Calculated properties

We ran HSE12 on Au6AgPd (Cmmm) and found that its unit-cell volume is 274.9 Å³ and its number of formula units Z is 2. We ran r²SCAN+U on LiFe2O3 (C2/m) and found that its unit cell volume (Z = 4) is 222.0 Å³. We ran DFT-r2SCAN on Zn6Ge3Se5S7 (P1) and found that its cell volume V (21 atoms) is 466.4 Å³. When PbSi5 (P3m1) is calculated with DFT-PBEsol, the conventional cell volume is 136.3 Å³ and the number of formula units Z is 1. When Ba2PdAgC (P4/mmm) is calculated with MACE-MPA-0 (machine-learned potential), the unit cell volume (5 atoms) is 142.9 Å³ and the volume per atom is 28.59 Å³. We ran mBEEF on MgZrPtAg (F-43m) and found that its unit cell volume (16 atoms) is 282.8 Å³. We ran DFT (LDA) on MgAl2SeSTe2 (P1) and found that its cell volume V (7 atoms) is 187.6 Å³. We ran DFT-r2SCAN on Ag3Al4 (R-3m) and found that its cell volume V (hexagonal axes) is 345.7 Å³ and its number of formula units Z is 3. We ran LAK on B2 LuIr and found that its unit cell volume is 38.47 Å³, its number of formula units Z is 1 and its volume per atom is 19.23 Å³. When OsSe6 (P-3m1) is calculated with r²SCAN+rVV10, the volume of the conventional unit cell (Z = 1) is 191.0 Å³. We ran DFT-PBEsol on Ag8Al (I4/mmm) and found that its volume of the conventional unit cell (18 atoms) is 296.1 Å³. When TiGeSi (Fdd2) is calculated with DFT-r2SCAN, the volume of the conventional unit cell (Z = 8) is 357.4 Å³. When Zr3TaN2 (P4/nmm) is calculated with DFT-r2SCAN, the volume of the conventional unit cell is 182.9 Å³ and the number of atoms in the cell is 12. When TiN (P-62m) is calculated with HISS, the cell volume is 61.22 Å³ and the number of atoms in the cell is 6. We ran DFT-PBE on YInSc4Al4N10 (P-1) and found that its conventional cell volume is 217.1 Å³ and its number of atoms in the cell is 20. When RbVB2O6 (Cc) is calculated with DFT (LDA), the unit cell volume (40 atoms) is 486.8 Å³ and the volume per atom is 12.17 Å³. When BaAu (P63/mmc) is calculated with DFT-HSE06, the unit cell volume (Z = 2) is 142.5 Å³ and the volume per atom is 35.63 Å³. When SrPtP (P-6m2) is calculated with SevenNet-0 (machine-learned potential), the unit-cell volume is 67.33 Å³, the number of atoms in the cell is 3 and the volume per atom is 22.44 Å³. When Y4ZrCu (P4/mmm) is calculated with DFT-PBEsol, the cell volume is 155.2 Å³ and the number of atoms in the cell is 6. We ran DFT-r2SCAN on Ga2SbP (I-42d) and found that its unit cell volume is 386.1 Å³, its number of formula units Z is 4 and its volume per atom is 24.13 Å³. We ran DFT-r2SCAN on CaLa2RhS6 (R-3) and found that its conventional cell volume (hexagonal axes, Z = 3) is 690.9 Å³. When Sc2PtAs (Amm2) is calculated with DFT-r2SCAN, the unit cell volume (8 atoms) is 151.9 Å³. We ran DFT-r2SCAN on CeMoSi (Pmmn) and found that its cell volume (6 atoms) is 124.0 Å³. We ran SevenNet-l3i5 (machine-learned potential) on LaScCu2O2Te2 (P4mm) and found that its volume of the conventional unit cell is 153.3 Å³ and its number of formula units Z is 1. When AgCu5Cl12 (P-1) is calculated with r²SCAN+U+rVV10, the unit cell volume (18 atoms) is 383.4 Å³ and the volume per atom is 21.30 Å³. We ran DFT-r2SCAN on YBiHf2O7 (Cc) and found that its volume of the conventional unit cell (88 atoms) is 1231 Å³. When RuRhAl4 (Cmmm) is calculated with DFT-PBEsol, the volume of the conventional unit cell is 165.8 Å³ and the number of atoms in the cell is 12. We ran DFT-PBEsol on LaCrO3 (R-3c) and found that its unit cell volume (hexagonal axes) is 341.0 Å³, its number of formula units Z is 6 and its volume per atom is 11.37 Å³. We ran DFT-PBEsol on Ti4Mn3Ru (Pmmm) and found that its unit cell volume (Z = 1) is 105.0 Å³. When Re2AlGaSi2 (P4mm) is calculated with PET-OMAD-S (machine-learned potential), the volume of the conventional unit cell is 80.84 Å³ and the number of formula units Z is 1. When Hf4InBi (Cmmm) is calculated with DFT-PBEsol, the unit cell volume is 259.8 Å³ and the number of atoms in the cell is 12. When TlInTeS4 (I-4) is calculated with PET-OMAD-S (machine-learned potential), the conventional cell volume is 364.3 Å³ and the number of atoms in the cell is 14.